DFT results

Cd2YBiO4Br2 (Pm) was studied in MACE-MPA-0 (machine-learned potential), where its unit cell volume (10 atoms) equals 225.4 Å³. Cs5BiF2 (Cmcm) was studied in r2SCAN+rVV10, where its unit cell volume equals 1311 Å³ and its number of formula units Z equals 4. Within DFT-PBE, VC (Immm) is found to have a unit cell volume (Z = 2) of 36.03 Å³. Nb3Mo3SnGe (R3) was studied in WC, where its unit cell volume (hexagonal axes) equals 398.5 Å³, its number of formula units Z equals 3 and its volume per atom equals 16.60 Å³. Within DFT (r2SCAN), BaAg2TiSe4 (P2) is found to have a unit cell volume (Z = 1) of 240.2 Å³ and a volume per atom of 30.03 Å³. Sc3InO6 (Ibca) was studied in hybrid DFT (HSE06), where its unit cell volume (Z = 8) equals 974.4 Å³. MgCrRh4Ga2 (P4/mmm) was studied in DFT (r2SCAN), where its unit cell volume (8 atoms) equals 109.6 Å³. Within SevenNet-0 (machine-learned potential), TaNbO4 (Pmn21) is found to have a unit cell volume of 145.8 Å³ and a number of formula units Z of 2. Ba2LaNbO6 (R-3) was studied in DFT (r2SCAN), where its unit cell volume (hexagonal axes) equals 485.7 Å³ and its number of atoms in the cell equals 30. CaHfAs2 (R-3m) was studied in MACE-MPA-0 (machine-learned potential), where its unit cell volume (hexagonal axes, Z = 3) equals 274.8 Å³. Y3CuO6 (P-1) was studied in r2SCAN+D3(BJ)-ATM, where its unit cell volume equals 127.7 Å³ and its number of formula units Z equals 1. Sr2CN2F2 (P-3m1) was studied in DFT (r2SCAN), where its unit cell volume (7 atoms) equals 118.1 Å³. zinc-blende ZnS (F-43m) was studied in PET-OMat-S+D3(BJ) (machine-learned potential), where its unit cell volume (Z = 4) equals 155.7 Å³. Mg3NiAl3Si2 (P-62m) was studied in DFT (r2SCAN), where its unit cell volume equals 147.8 Å³ and its number of formula units Z equals 1. Within r2SCAN+U+rVV10, Mn2PtO6 (P-31m) is found to have a unit cell volume of 97.83 Å³, a number of atoms in the cell of 9 and a volume per atom of 10.87 Å³. BeAgAuGeS4 (I-4) was studied in DFT (LDA), where its unit cell volume equals 299.1 Å³ and its number of formula units Z equals 2.